First-principles data

MnRhO4 (space group Cmmm) by r2SCAN+U → real part of the relative permittivity at 633 nm 9.3, Im(ε) at 633 nm 9.7
Ni2ZrSn (space group Fm-3m) by DFT (r2SCAN) → real part of the relative permittivity at 633 nm 10, Im(ε) at 633 nm 14
La3CuAl3Sn2 (space group P-62m) by DFT (r2SCAN) → real part of the relative permittivity at 633 nm 1.3, Im(ε) at 633 nm 27
IrSi2 (space group Cmce) by DFT (r2SCAN) → real part of the relative permittivity at 633 nm 3.4, Im(ε) at 633 nm 12
tetragonal ThAsSe (space group No. 129) by DFT (r2SCAN) → real part of the relative permittivity at 633 nm 5.0, Im(ε) at 633 nm 4.0
hexagonal LaPt₂Sn (space group No. 194) by DFT (r2SCAN) → real part of the relative permittivity at 633 nm -2.2, Im(ε) at 633 nm 9.0
trigonal BaIn₂Ge₂ (space group No. 164) by DFT (r2SCAN) → real part of the relative permittivity at 633 nm 13, Im(ε) at 633 nm 17
trigonal Li₂Ca₃Al (space group No. 164) by DFT (r2SCAN) → real part of the relative permittivity at 633 nm -3.5, Im(ε) at 633 nm 6.5
ScTaRuRh (space group F-43m) by DFT (r2SCAN) → real part of the relative permittivity at 633 nm 1.4, Im(ε) at 633 nm 15
tetragonal Rh₃As₂ (space group No. 115) by DFT (r2SCAN) → real part of the relative permittivity at 633 nm 12, Im(ε) at 633 nm 25
tetragonal Ti₄Co₅Ni (space group No. 123) by DFT (r2SCAN) → real part of the relative permittivity at 633 nm 13, Im(ε) at 633 nm 23
tetragonal YAu₂Zn₄ (space group No. 136) by DFT (r2SCAN) → real part of the relative permittivity at 633 nm -8.8, Im(ε) at 633 nm 21